First-principles data

Rh₃NiAl₆ intermetallic in Amm2, No. 38, external pressure of 4 GPa by r2SCAN => volume 13 Å³/atom
LiNbCoAl intermetallic in P4₂/mmc, No. 131 by PBEsol => volume 13 Å³/atom